DFT results

r2SCAN predicts that Ca1 In3 La2 (P-3m1, No. 164) has a cell volume per atom of 30.2 Å3/atom.
PBEsol gives RbK2TaSe4 (I-42m) (remark: doubtful: the cell is unstable against strain in DFT) a C11 of 33.33 GPa, a C12 of 8.61 GPa, a C13 of 7.70 GPa, a C33 of 21.24 GPa and a C44 of 0.47 GPa.
r2SCAN+rVV10 gives C8H18N2NiP2S2 (P21/c, No. 14) an elastic shear modulus of 5.6 GPa, a modulus of elasticity of 14.3 GPa, a ν of 0.27, a crystallographic density D_x of 1.58 g cm⁻³, an inverse volume compressibility of 9.7 GPa and a universal anisotropy factor A_U of 1.1.
r2SCAN predicts that Ag1 Sc1 Zr2 (Pmma, No. 51) has a bandwidth of hyperbolic dispersion of 0.00 eV and an avg. Im ε_inter for λ from 800 to 2500 nm of 45.
r2SCAN+SOC gives Fe2 Mo1 Pt1 (I-4m2, No. 119) a MAE per unit volume of 2.20 MJ/m³, an anisotropy energy E_ani of 0.37 meV per magnetic atom, a μ₀H_K of 6.6 T, a magnetic hardness parameter √(K/(μ₀M_s²)) of 2.00, a theoretical limit of the magnetic energy product (BH)_max of 138 kJ/m³ and a spin-only saturation magnetization μ₀M_s of 0.83 T.
r2SCAN+SOC predicts that Al3 Ir1 Nb2(10-10) (P63/mmc, No. 194) (13.4-Å-thick slab) has a work function Φ of 3.93 eV.
r2SCAN predicts that Cu6 Ge1 Nb1 S8 (P63mc, No. 186) has a shortest Cu–S bond length of 2.26 Å, a shortest Ge–S bond length of 2.26 Å and a shortest Nb–S bond length of 2.31 Å.
r2SCAN with HSE06's shift predicts that glassy Si:H (81 at.% Si and 19 at.% H, 2.066 g/cc) (remark: a learned potential made the glass; this method failed a lab check: refractive index) has a refractive index at a wavelength of 633 nm of 3.811.
r2SCAN predicts that Ac1 In1 O4 Sr1 (I4mm, No. 107) has a hole eff. mass (directional harmonic avg.) of 0.713 m₀.
r2SCAN gives Ga1 Sr2 Zn3 (Cm, No. 8) a number of electrons in occupied 3d states per Zn atom of 10, an occupied Zn 3d band centre relative to E_F of -7.26 eV, a number of electrons in occupied 4s states per Ga atom of 1.7, an occupied Ga 4s band centre relative to E_F of -5.95 eV, a number of electrons in occupied 4p states per Ga atom of 3.6 and an occupied Ga 4p band centre relative to E_F of -1.70 eV.
r2SCAN predicts that the (010) surface of ZnMoO4 (P-1) (ending in half a plane of O over ZnMoO (out of Zn2MoO2), half a plane of O and 3 O, from the bulk band edges) has an E_vac − E_VBM of 7.73 eV.
r2SCAN gives Ca1 La2 O6 Zr1 (R-3, No. 148) an E above hull of 39 meV per atom, an atomisation energy per atom of 6.88 eV per atom and a crystallographic density D_x of 5.64 g cm⁻³.
HSE06 gives trigonal BaSi2 a lowest Γ-point phonon frequency excluding acoustic modes (imaginary reported as negative) of 140.2 cm⁻¹.
HSE06 gives Br4 In3 K1 (Cmmm, No. 65) a computed bandgap energy of 2.01 eV.
r2SCAN+rVV10 gives Sn3GeSe4 (P2/c) a DOS at E_F of 0.006 per eV per atom.
r2SCAN predicts that Ir1 Pd2 Sc8 (C2/m, No. 12) has a N(E_F) with SOC of 0.79 per eV per atom.
r2SCAN gives Mg1 O6 Ru2 (P42/mnm, No. 136) a maximum local spin magnetic moment μ_spin within a sphere of 1.26 μ_B and a ΔE (lowest non-altermagnetic order minus lowest altermagnetic order) of -92 meV per magnetic atom.
r2SCAN gives Al2 Au6 Pd1 (C2/m, No. 12) a C_abs/V of a small sphere in water (400–700 nm) of 22 μm²/μm³ and a C_abs/V of a small sphere in water (700–1350 nm) of 3.2 μm²/μm³.
r2SCAN predicts that Pt2AuAl (P4/mmm) has a CIELAB lightness of 83, an a* coordinate in CIELAB color space of 0.00, a CIELAB b* of 11 and a C* value in CIELAB color space of 11.
AM05 predicts that Cl4 K1 Pd1 Rb1 (Pmmm, No. 47) has a B_0 of 13 GPa.
r2SCAN+rVV10 predicts that F6 Hg2 Ir1 (P42/mnm, No. 136) has a cell volume per atom of 19.6 Å3/atom.
LDA predicts that Pt1 Ru3 (Imm2, No. 44) (same cell size and shape as Ru3Ni) has a computed bandgap energy of 0.00 eV.
r2SCAN+rVV10 predicts that Cs2 P2 S6 (Immm, No. 71) has a mean Bader atomic volume of cesium of 36.0 Å³, a mean Bader atomic volume of phosphorus of 10.3 Å³ and a mean Bader atomic volume of sulfur of 33.1 Å³.
r2SCAN gives Ni2 Sc3 Y1 (C2/m, No. 12) a C_abs/V of a small sphere in water (400–700 nm) of 18 μm²/μm³ and a C_abs/V of a small sphere in water (700–1350 nm) of 6.3 μm²/μm³.
r2SCAN gives Pb3 Se1 Zr5 (P63/mcm, No. 193) a ⟨q_Bader⟩(Zr) of 1.19 e, a ⟨q_Bader⟩(Pb) of -1.54 e and a ⟨q_Bader⟩(Se) of -1.35 e.
r2SCAN+U gives CoPdO2 delafossite a cell volume per atom of 10.3 Å3/atom.
optB86b-vdW gives Al20 La1 V2 (Fd-3m, No. 227) a magnetic moment per atom of 0.00 Bohr magnetons per atom.
r2SCAN gives Ge1 Ni2 Si1 Y2 (P-6m2, No. 187) a d ln μ/d ln V of the magnetic moment μ of -6.84 and an inverse volume compressibility of 99.5 GPa.
r2SCAN with HSE06 band edges predicts that a Fe atom occupying a Be lattice site in Be1 C1 N2 (I-4m2, No. 119) (in equilibrium with the host's decomposition products) (remark: further charges may be stable) has a formation energy with the Fermi level at midgap of 1.11 eV.
r2SCAN predicts that La1 P5 (P21/m, No. 11) has a heat of formation of -0.69 eV per atom.
HSE06 predicts that N2 O1 Sc6 (C2/m, No. 12) has a computed bandgap energy of 0.00 eV.
r2SCAN shifted to the HSE06 gap predicts that Cd1 K4 O3 (Cc, No. 9) has a refractive index at 589 nm at 3° to the c axis of 1.77, a refractive index along the b axis at 589 nm of 1.84 and a refractive index at 589 nm nearly parallel to a* of 1.92.